First-principles data

| Crystal | Space group | System | Method | Result |
|---|---|---|---|---|
| CdAu2SnS4 | #12 | temperature: 300 | Boltzmann equation in PET-MAD, on a structure that the potential relaxed and DFT didn't | mean lattice thermal conductivity at 300 K by the Boltzmann equation in a learned potential 2.95 W/(m K); mean lattice thermal conductivity with one isotope of each element at 300 K by the Boltzmann equation in a learned potential 2.97 W/(m K); mean width of the phonons, as a share of their frequency, at 300 K by the Boltzmann equation in a learned potential 3.55 %; share of the lattice thermal conductivity that is tunnelling between modes at 300 K by the Boltzmann equation in a learned potential 4.61 %; share of the heat-carrying phonons' scattering that is by four-phonon collisions at 300 K by the Boltzmann equation in a learned potential 18.5 %; free path beyond which half of the heat is carried at 300 K by the Boltzmann equation in a learned potential 45.3 nm |
| Ag2RhIrO4 | P-31m | temperature: 300, grain: 50 | Boltzmann equation in PET-MAD, on a structure that the potential relaxed and DFT didn't | mean lattice thermal conductivity at 300 K by the Boltzmann equation in a learned potential 26.45 W/(m K); lattice thermal conductivity in its best direction at 300 K by the Boltzmann equation in a learned potential 30.51 W/(m K); lattice thermal conductivity in its worst direction at 300 K by the Boltzmann equation in a learned potential 18.34 W/(m K); ratio of the best direction's lattice thermal conductivity to the worst's at 300 K by the Boltzmann equation in a learned potential 1.66; mean lattice thermal conductivity with one isotope of each element at 300 K by the Boltzmann equation in a learned potential 26.81 W/(m K); mean width of the phonons, as a share of their frequency, at 300 K by the Boltzmann equation in a learned potential 1.88 % |
| In2Se2S | #9 | temperature: 300 | Boltzmann equation in PET-MAD, on a structure that the potential relaxed and DFT didn't | mean lattice thermal conductivity at 300 K by the Boltzmann equation in a learned potential 2.77 W/(m K); lattice thermal conductivity in its best direction at 300 K by the Boltzmann equation in a learned potential 3.32 W/(m K); lattice thermal conductivity in its worst direction at 300 K by the Boltzmann equation in a learned potential 2.18 W/(m K); ratio of the best direction's lattice thermal conductivity to the worst's at 300 K by the Boltzmann equation in a learned potential 1.52; mean lattice thermal conductivity with one isotope of each element at 300 K by the Boltzmann equation in a learned potential 2.79 W/(m K); mean width of the phonons, as a share of their frequency, at 300 K by the Boltzmann equation in a learned potential 1.38 % |
| Lu5Y5Ni8Au2Sn2Bi6Sb2 | #82 | temperature: 300 | Boltzmann equation in PET-MAD, on a structure that the potential relaxed and DFT didn't | mean lattice thermal conductivity at 300 K by the Boltzmann equation in a learned potential 1.81 W/(m K); lattice thermal conductivity in its best direction at 300 K by the Boltzmann equation in a learned potential 1.95 W/(m K); lattice thermal conductivity in its worst direction at 300 K by the Boltzmann equation in a learned potential 1.73 W/(m K); ratio of the best direction's lattice thermal conductivity to the worst's at 300 K by the Boltzmann equation in a learned potential 1.13; mean lattice thermal conductivity with one isotope of each element at 300 K by the Boltzmann equation in a learned potential 1.81 W/(m K); mean width of the phonons, as a share of their frequency, at 300 K by the Boltzmann equation in a learned potential 1.20 % |
| NaGeN | P63mc | temperature: 300 | Boltzmann equation in PET-MAD, on a structure that the potential relaxed and DFT didn't | mean lattice thermal conductivity at 300 K by the Boltzmann equation in a learned potential 20.05 W/(m K); lattice thermal conductivity in its best direction at 300 K by the Boltzmann equation in a learned potential 27.85 W/(m K); lattice thermal conductivity in its worst direction at 300 K by the Boltzmann equation in a learned potential 4.45 W/(m K); ratio of the best direction's lattice thermal conductivity to the worst's at 300 K by the Boltzmann equation in a learned potential 6.26; mean lattice thermal conductivity with one isotope of each element at 300 K by the Boltzmann equation in a learned potential 22.42 W/(m K); mean width of the phonons, as a share of their frequency, at 300 K by the Boltzmann equation in a learned potential 1.08 % |
| AgFeO2 | #166 | temperature: 300, grain: 50 | Boltzmann equation in PET-OMat, on a structure that the potential relaxed and DFT didn't | mean lattice thermal conductivity at 300 K by the Boltzmann equation in a learned potential 19.67 W/(m K); lattice thermal conductivity in its best direction at 300 K by the Boltzmann equation in a learned potential 25.80 W/(m K); lattice thermal conductivity in its worst direction at 300 K by the Boltzmann equation in a learned potential 16.60 W/(m K); ratio of the best direction's lattice thermal conductivity to the worst's at 300 K by the Boltzmann equation in a learned potential 1.55; mean lattice thermal conductivity with one isotope of each element at 300 K by the Boltzmann equation in a learned potential 19.86 W/(m K); mean width of the phonons, as a share of their frequency, at 300 K by the Boltzmann equation in a learned potential 1.69 % |
| BaCuO2 | #123 | temperature: 300 | Boltzmann equation in PET-OMat, on a structure that the potential relaxed and DFT didn't | mean lattice thermal conductivity at 300 K by the Boltzmann equation in a learned potential 3.58 W/(m K); lattice thermal conductivity in its best direction at 300 K by the Boltzmann equation in a learned potential 4.02 W/(m K); lattice thermal conductivity in its worst direction at 300 K by the Boltzmann equation in a learned potential 2.70 W/(m K); ratio of the best direction's lattice thermal conductivity to the worst's at 300 K by the Boltzmann equation in a learned potential 1.49; mean lattice thermal conductivity with one isotope of each element at 300 K by the Boltzmann equation in a learned potential 3.60 W/(m K); mean width of the phonons, as a share of their frequency, at 300 K by the Boltzmann equation in a learned potential 6.37 % |
| LiBe2GaTe4 | #121 | temperature: 300 | Boltzmann equation in PET-MAD, on a structure that the potential relaxed and DFT didn't | mean lattice thermal conductivity at 300 K by the Boltzmann equation in a learned potential 14.71 W/(m K); lattice thermal conductivity in its best direction at 300 K by the Boltzmann equation in a learned potential 15.94 W/(m K); lattice thermal conductivity in its worst direction at 300 K by the Boltzmann equation in a learned potential 14.09 W/(m K); ratio of the best direction's lattice thermal conductivity to the worst's at 300 K by the Boltzmann equation in a learned potential 1.13; mean lattice thermal conductivity with one isotope of each element at 300 K by the Boltzmann equation in a learned potential 15.97 W/(m K); mean width of the phonons, as a share of their frequency, at 300 K by the Boltzmann equation in a learned potential 0.69 % |
| FeSbO4 | #109 | temperature: 300 | Boltzmann equation in PET-OMat, on a structure that the potential relaxed and DFT didn't | mean lattice thermal conductivity at 300 K by the Boltzmann equation in a learned potential 20.04 W/(m K); lattice thermal conductivity in its best direction at 300 K by the Boltzmann equation in a learned potential 24.93 W/(m K); lattice thermal conductivity in its worst direction at 300 K by the Boltzmann equation in a learned potential 17.59 W/(m K); ratio of the best direction's lattice thermal conductivity to the worst's at 300 K by the Boltzmann equation in a learned potential 1.42; mean lattice thermal conductivity with one isotope of each element at 300 K by the Boltzmann equation in a learned potential 20.15 W/(m K); mean width of the phonons, as a share of their frequency, at 300 K by the Boltzmann equation in a learned potential 1.13 % |
| K2Ba2ZrSb2Te2 | #14 | temperature: 300 | Boltzmann equation in PET-MAD, on a structure that the potential relaxed and DFT didn't | mean lattice thermal conductivity at 300 K by the Boltzmann equation in a learned potential 0.33 W/(m K); lattice thermal conductivity in its best direction at 300 K by the Boltzmann equation in a learned potential 0.45 W/(m K); lattice thermal conductivity in its worst direction at 300 K by the Boltzmann equation in a learned potential 0.26 W/(m K); ratio of the best direction's lattice thermal conductivity to the worst's at 300 K by the Boltzmann equation in a learned potential 1.72; mean lattice thermal conductivity with one isotope of each element at 300 K by the Boltzmann equation in a learned potential 0.34 W/(m K); mean width of the phonons, as a share of their frequency, at 300 K by the Boltzmann equation in a learned potential 4.02 % |